HfN/CdTe (110) contact; r2SCAN with HSE06 band edges (remark: this method failed a lab check: a barrier's change between two contacts on one III–V crystal; this method failed a lab check: a barrier's change between two nitrides or other such compounds on Si or Ge); Schottky barrier to the conduction band: 0.72 eV; Schottky barrier to the valence band: 0.53 eV
VPd2/Si (001) contact; r2SCAN with HSE06 band edges (remark: this method failed its lab check); Schottky barrier to the conduction band: 0.61 eV; Schottky barrier to the valence band: 0.51 eV
Rh2Sb on Ge(110); r2SCAN with HSE06 band edges (remark: this method failed its lab check); Schottky barrier to the conduction band: 0.71 eV; Schottky barrier to the valence band: -0.06 eV
Pd(111) on BN(0001) (layered boron nitride structure); r2SCAN+rVV10 with HSE06 band edges; Schottky barrier to the conduction band: 3.45 eV
hexagonal Zr (0001)/monoclinic GeS2 (001) Schottky contact; r2SCAN+rVV10 with HSE06 band edges (remark: this method failed a lab check: a barrier's change between two metals on one substrate); Schottky barrier to the conduction band: 1.15 eV; Schottky barrier to the valence band: 2.31 eV
P-Ti3AlC (100)/orthorhombic YF3 (010) Schottky contact; r2SCAN+rVV10 with HSE06 band edges (remark: this method failed a lab check: a barrier's change between two metals on one substrate); Schottky barrier to the conduction band: 2.68 eV; Schottky barrier to the valence band: 7.63 eV
EuSi2/SiGe (001) contact; r2SCAN with HSE06 band edges; Schottky barrier to the conduction band: 0.805 eV; Schottky barrier to the valence band: 0.230 eV
amorphous La0.6Lu0.4O1.5 deposited on single-layer MoS2; r2SCAN with hybrid band edges (remark: a learned potential made the glass; this method failed its lab check); electron barrier height: 3.672 eV; hole barrier height: -0.515 eV
face-centered cubic Al (110)/monoclinic YNbO4 (010) Schottky contact; r2SCAN+rVV10 with HSE06 band edges (remark: this method failed a lab check: a barrier's change between two metals on one substrate); Schottky barrier to the conduction band: 0.434 eV; Schottky barrier to the valence band: 4.75 eV
TaCr2/AlP (110) contact; r2SCAN with HSE06 band edges (remark: this method failed its lab check); Schottky barrier to the conduction band: 0.46 eV; Schottky barrier to the valence band: 1.80 eV
FeCo2Ga/SiGe (001) contact; r2SCAN with HSE06 band edges (remark: this method failed its lab check); Schottky barrier to the conduction band: 0.71 eV; Schottky barrier to the valence band: 0.33 eV
face-centered cubic Al (111)/TiO2 (100) (P4_2/mnm) Schottky contact; r2SCAN+rVV10 with HSE06 band edges (remark: this method failed a lab check: a barrier's change between two metals on one substrate); Schottky barrier to the conduction band: 0.467 eV; Schottky barrier to the valence band: 2.91 eV
V2AlC/Ge (001) contact; r2SCAN with HSE06 band edges (remark: this method failed its lab check); Schottky barrier to the conduction band: 0.55 eV; Schottky barrier to the valence band: 0.10 eV
Fm-3m Al(110) on Cmce LaOS(111); r2SCAN+rVV10 with HSE06 band edges (remark: this method failed a lab check: a barrier's change between two metals on one substrate); Schottky barrier to the conduction band: 1.17 eV; Schottky barrier to the valence band: 1.34 eV
TiGe2/H-terminated diamond (111) contact; r2SCAN with HSE06 band edges (remark: this method failed its lab check); Schottky barrier to the conduction band: 4.74 eV; Schottky barrier to the valence band: 0.55 eV
Cu/H-terminated diamond (001) contact; r2SCAN with HSE06 band edges (remark: this method failed its lab check); Schottky barrier to the conduction band: 4.73 eV; Schottky barrier to the valence band: 0.57 eV
amorphous Si0.7Ba0.3O1.03N0.44 on monolayer MoSe2; r2SCAN with hybrid band edges (remark: a learned potential made the glass; this method failed its lab check); electron barrier height: 2.381 eV
CaF2-type NiSi2 (111)/α-CaF2 (111) Schottky contact, fit 3; r2SCAN+rVV10 with HSE06 band edges (remark: this method failed a lab check: a barrier's change between two metals on one substrate); Schottky barrier to the conduction band: 2.81 eV; Schottky barrier to the valence band: 6.68 eV
I41/amd YSi2(001) on P-4m2 InGaSb2(001) [zincblende (100)]; r2SCAN+rVV10 with HSE06 band edges (remark: this method failed a lab check: a barrier's change between two metals on one substrate); Schottky barrier to the conduction band: 0.0668 eV; Schottky barrier to the valence band: 0.0457 eV
TiTe/AlGaSb2 (001) contact; r2SCAN with HSE06 band edges (remark: this method failed its lab check); Schottky barrier to the conduction band: 0.93 eV; Schottky barrier to the valence band: -0.08 eV
Ir2Si/Si (110) contact; r2SCAN with HSE06 band edges; Schottky barrier to the conduction band: 0.679 eV; Schottky barrier to the valence band: 0.440 eV
hexagonal PtSn (10-11)/tetragonal BaAl2Te4 (100) Schottky contact; r2SCAN+rVV10 with HSE06 band edges (remark: this method failed a lab check: a barrier's change between two metals on one substrate); Schottky barrier to the conduction band: 0.669 eV; Schottky barrier to the valence band: 1.34 eV
single-layer antimonene on an IrO2 (110) electrode; r2SCAN+rVV10 with HSE06 band edges (remark: the sheet didn't stay whole; this method failed a lab check: a barrier's change between two contacts, against spectra); Schottky barrier to the conduction band: 0.823 eV; Schottky barrier to the valence band: 0.646 eV
single-layer SnSe on an AuIn2 (111) electrode; r2SCAN+rVV10 with HSE06 band edges (remark: this method failed a lab check: a barrier's change between two contacts, against spectra); Schottky barrier to the conduction band: 0.656 eV; Schottky barrier to the valence band: 0.889 eV
MgAu/GaAs (110) contact; r2SCAN with HSE06 band edges (remark: this method failed its lab check); Schottky barrier to the conduction band: 0.73 eV; Schottky barrier to the valence band: 0.49 eV
Pm-3m RuAl(110) on Pn-3m Cu2O(110); r2SCAN+rVV10 with HSE06 band edges (remark: this method failed a lab check: a barrier's change between two metals on one substrate); Schottky barrier to the conduction band: 0.99 eV; Schottky barrier to the valence band: 0.96 eV
VSi2/Si (111) contact, with interfacial Ir; r2SCAN with HSE06 band edges (remark: this method failed its lab check); Schottky barrier to the conduction band: 0.53 eV; Schottky barrier to the valence band: 0.59 eV
Ge_Si substitutional defect at the C54 TiSi2(111)/Si(001) interface, areal density 1.12 × 10¹⁴ cm⁻²; HSE06 (remark: an idealized interface; the same calculation in r2SCAN failed its lab check); electron Schottky barrier height: 0.48 eV; p-type SBH: 0.67 eV
cubic YB6 (110)/rhombohedral BiFeO3 (11-20) Schottky contact; r2SCAN+rVV10 with HSE06 band edges (remark: this method failed a lab check: a barrier's change between two metals on one substrate); Schottky barrier to the conduction band: 1.49 eV; Schottky barrier to the valence band: 1.89 eV
tetragonal TiAlN2 (001) [rock salt (100)]/rhombohedral Ca2PI (10-14) Schottky contact; r2SCAN+rVV10 with HSE06 band edges (remark: this method failed a lab check: a barrier's change between two metals on one substrate); Schottky barrier to the conduction band: 0.33 eV; Schottky barrier to the valence band: 1.99 eV
Fm-3m Pt(110) on P42/mnm Bi2MgO6(110); r2SCAN+rVV10 with HSE06 band edges (remark: this method failed a lab check: a barrier's change between two metals on one substrate); Schottky barrier to the conduction band: -0.899 eV; Schottky barrier to the valence band: 1.97 eV
orthorhombic PtSi (100)/hexagonal GaN (10-10) Schottky contact; r2SCAN+rVV10 with HSE06 band edges (remark: this method failed a lab check: a barrier's change between two metals on one substrate); Schottky barrier to the conduction band: 1.30 eV; Schottky barrier to the valence band: 1.90 eV; vs lab value: PtSi on GaN: Schottky barrier for electrons = 0.87 eV (n-type, polycrystalline silicide contact)